1. CdZr$_4$N$_6$ [C2/m, #12], gap: HSE06, wavelength: 248, period: 100, width: 30, height: 150: PBEsol with the gap of HSE06, with independent particles n (film, λ = 248 nm) 3.03, film extinction coefficient at 248 nm 1.84